Computed values

Calculations on Cu4Ni2P6Sr3 in Immm, #71 with linear response in r2SCAN yield a total EPC strength of 0.35.